Simulation summary

crystal & space group & system & functional & adsorption energy of whole CH4 in r2SCAN [eV] \\
\hline
Zr15N16 & Pmma & (001) surface & r²SCAN & -0.18 \\